Calculated properties

AuO2Sr [C2/m, no. 12]
functional: r2SCAN
unit cell volume (16 atoms): 253.1 Å³

Co3NaO6 [C2/m, no. 12]
functional: PBEsol
unit cell volume: 225.0 Å³
number of formula units Z: 2
volume per atom: 11.25 Å³

HfZrTiSe6 [P3m1]
functional: r2SCAN
unit cell volume (9 atoms): 193.3 Å³

Cu3Ir18Ta19 [Pmm2, no. 25]
functional: r2SCAN
unit cell volume: 647.6 Å³
number of formula units Z: 1

Li2AuF6 [P42/mnm]
functional: r2SCAN
unit cell volume (Z = 2): 207.4 Å³
volume per atom: 11.52 Å³

Hg6Si2O7 [C2/m]
functional: r2SCAN
unit cell volume (Z = 2): 511.8 Å³
volume per atom: 17.06 Å³

InP [P63/mmc]
functional: PBEsol
unit cell volume: 82.72 Å³
number of atoms in the cell: 4

La3Pd8Zr3 [R3, no. 146]
functional: r2SCAN
unit cell volume (hexagonal axes, Z = 3): 870.8 Å³

Nd2PdO4 [I4/mmm]
functional: r2SCAN
unit cell volume (14 atoms): 198.5 Å³

CaMgCl4 [C2/m]
functional: PBE+D3
unit cell volume: 303.1 Å³
number of atoms in the cell: 12

LaSb3SnTi3 [Fmmm, no. 69]
functional: r2SCAN
unit cell volume (Z = 8): 1482 Å³
volume per atom: 23.15 Å³

Co2MnS4 [Imma, no. 74]
functional: PBE
unit cell volume: 424.5 Å³
number of atoms in the cell: 28

BiH6KMg [P3m1, no. 156]
functional: MACE-MPA-0 (machine-learned potential)
unit cell volume (Z = 1): 159.3 Å³
volume per atom: 17.70 Å³

CaLaSn [P4/nmm, no. 129]
functional: r2SCAN
unit cell volume: 199.7 Å³
number of atoms in the cell: 6

CsHgS3Sc [Cmcm, no. 63]
functional: r2SCAN+rVV10
unit cell volume: 630.5 Å³
number of atoms in the cell: 24
volume per atom: 26.27 Å³

BaPdAs [P213]
functional: r2SCAN+rVV10
unit cell volume: 307.6 Å³
number of formula units Z: 4

Cl2NpS2 [C2/m, no. 12]
functional: r2SCAN+rVV10
unit cell volume (20 atoms): 527.4 Å³
volume per atom: 26.37 Å³

BaMnSn [P4/nmm, no. 129]
functional: PET-OMat-S (machine-learned potential)
unit cell volume (Z = 2): 190.0 Å³
volume per atom: 31.67 Å³

SnGe3 [P3m1]
functional: LDA
unit cell volume (8 atoms): 196.2 Å³
volume per atom: 24.53 Å³

AgBiISb [R3m, no. 160]
functional: MACE-MPA-0+D3(BJ) (machine-learned potential)
unit cell volume (hexagonal axes): 374.8 Å³
number of formula units Z: 3

Cl6KLiMo [F-43m, no. 216]
functional: PBEsol
unit cell volume: 878.0 Å³
number of formula units Z: 4
volume per atom: 24.39 Å³

HMnO2 [P1, no. 1]
functional: r2SCAN+U
unit cell volume (12 atoms): 103.1 Å³

In3AlAs4 [R3m]
functional: SOGGA
unit cell volume (hexagonal axes): 637.5 Å³
number of atoms in the cell: 24
volume per atom: 26.56 Å³

Ge2Si2TaW [C2/m, no. 12]
functional: MACE-MPA-0 (machine-learned potential)
unit cell volume (Z = 2): 179.0 Å³
volume per atom: 14.92 Å³

As2Ge2Te5 [P-3m1, no. 164]
functional: r2SCAN+rVV10
unit cell volume (Z = 1): 245.7 Å³
volume per atom: 27.30 Å³

Ag2Pd3 [P4/mmm, no. 123]
functional: HSEsol
unit cell volume (10 atoms): 153.2 Å³

Na3As-type Na3Sb
functional: PBEsol
unit cell volume: 229.8 Å³
number of atoms in the cell: 8

LaY2In3 [P4/mmm]
functional: r2SCAN
unit cell volume (Z = 1): 167.5 Å³

Sn2TiGe3Se12 [P1]
functional: r2SCAN
unit cell volume (Z = 1): 531.6 Å³

Br3Cs4P3 [Cm, no. 8]
functional: PBE
unit cell volume (Z = 2): 1059 Å³

Sn2SeS [Pmc21]
functional: PBEsol
unit cell volume: 196.2 Å³
number of formula units Z: 2

HfSiTa [Ima2, no. 46]
functional: MS2
unit cell volume (12 atoms): 203.1 Å³